First-principles data

We ran PBE on orthorhombic intermetallic Pr5Fe2Ga3 (#63) and found that its conventional cell volume is 992.8 Å³ and its number of formula units Z is 4.
We ran MACE-MPA-0 (machine-learned potential) on monoclinic intermetallic NiAu2 (#12) and found that its conventional cell volume is 188.3 Å³ and its number of formula units Z is 4.
When trigonal Rh2AlSi2 (rhodium aluminum silicide) (#164) is calculated with r²SCAN, the conventional cell volume (5 atoms) is 71.80 Å³.
When monoclinic In6BiSb2Se3 (#12) is calculated with HSE12s+SOC, the conventional cell volume (24 atoms) is 644.0 Å³.
We ran PET-MAD-S 1.6 (machine-learned potential) on monoclinic Ca6La3AlGa2N3 (#12) and found that its conventional cell volume (Z = 2) is 718.1 Å³.
When α-lithium nitride is calculated with PBEsol, the conventional cell volume (Z = 1) is 43.37 Å³ and the volume per atom is 10.84 Å³.
We ran PBEsol on rhombohedral Sc2InGa2N5 (scandium indium gallium nitride) (#166) and found that its conventional cell volume (hexagonal axes) is 323.5 Å³ and its number of formula units Z is 3.
When monoclinic Y2CoSi2 (yttrium cobalt silicide) (#12) is calculated with PBEsol, the conventional cell volume is 364.6 Å³, the number of atoms in the cell is 20 and the volume per atom is 18.23 Å³.